DFT results

CoLaSi₂ (space group Cmcm) | r2SCAN (remark: doubtful) | cell volume 288.7 Å³ | number of formula units Z 4
Zn₁₃Ag₃ (space group Amm2) | r2SCAN | conventional cell volume 471.7 Å³ | number of atoms in the cell 32 | volume per atom 14.74 Å³
Cs2PdS2 (space group Immm) | mBEEF | volume of the conventional unit cell (10 atoms) 304.3 Å³
In₂MgGeN₄ (space group I-42m) | OFR2 | volume of the conventional unit cell 217.6 Å³ | number of formula units Z 2
LiPtAl2 (space group Fm-3m) | r2SCAN | conventional cell volume 222.6 Å³ | number of atoms in the cell 16
TaSi₂C₃ (space group P3m1) | PBEsol | volume of the conventional unit cell 69.46 Å³ | number of atoms in the cell 6 | volume per atom 11.58 Å³
Sb2Te3 (space group R-3m) | r2SCAN+D4 | unit cell volume (hexagonal axes) 495.3 Å³ | number of formula units Z 3 | volume per atom 33.02 Å³
MoNi₂Se₅ (space group P-3m1) | r2SCAN+rVV10 | unit-cell volume (8 atoms) 149.6 Å³
AlAuHf (space group F-43m) | PBEsol (remark: doubtful: two programs disagree under PBEsol) | cell volume V 239.4 Å³ | number of atoms in the cell 12
CoAg2NiAl4 (space group I4mm) | PBEsol | unit cell volume (16 atoms) 218.2 Å³
Rb2HgSnSe4 (space group I-42m) | r2SCAN+rVV10 | unit cell volume (16 atoms) 480.0 Å³ | volume per atom 30.00 Å³
GaP₂N₃ (space group Cmcm) | r2SCAN+rVV10 | cell volume V (24 atoms) 265.0 Å³
CoAgP (space group F-43m) | rev-vdW-DF2 | cell volume 175.8 Å³ | number of atoms in the cell 12
rocksalt GaN (space group Fm-3m) | r2SCAN | volume of the unit cell 74.96 Å³ | number of formula units Z 4
WSnO₄ (space group P2₁3) | r2SCAN | unit cell volume 398.9 Å³ | number of atoms in the cell 24 | volume per atom 16.62 Å³
HfCu₂O₃ (space group P6₃cm) | r2SCAN | volume of the conventional unit cell 322.1 Å³ | number of atoms in the cell 24